Simulation summary

Within r²SCAN shifted to the HSE06 gap, Li3PrAs2 [P-3m1] is found to have a long-wavelength limit of the optical refractive index n∞ of 3.39, an ε_inf of 11.5, an index of refraction n for 589 nm light of 3.73, a long-wavelength birefringence of 0.027, a birefringence value (Δn) at λ = 589 nm of 0.850 and an optical absorption edge at 1 μm⁻¹ (direct transitions only) of 1.29 eV.

Ir5 Nb2 Ni1 [Amm2, #38] was studied in r2SCAN, where its shear modulus equals 164 GPa, its Young's modulus equals 420 GPa, its negative ratio of transverse to axial strain equals 0.28, its crystallographic density Dx equals 17.3 g/cm³, its bulk modulus of elasticity equals 317 GPa and its universal elastic anisotropy (AU) equals 0.11.

ordered CdTe0.2S0.8 [R3m, #160] (T = 300 K) was studied in r²SCAN+rVV10, where its wavenumber below which modes carry 50% of the heat in a polycrystal with 100 nm grains equals 47 cm^-1 and its wavenumber below which modes carry 90% of the heat in a polycrystal with 100 nm grains equals 104 cm^-1.

In1 Sr1 [Cmcm, #63] was studied in r2SCAN, where its elastic stiffness constant C11 equals 33.1 GPa, its elastic stiffness constant C12 equals 16.9 GPa, its elastic stiffness constant C13 equals 20.8 GPa, its elastic stiffness constant C22 equals 61.3 GPa, its elastic stiffness constant C23 equals 18.6 GPa and its elastic stiffness constant C33 equals 64.3 GPa.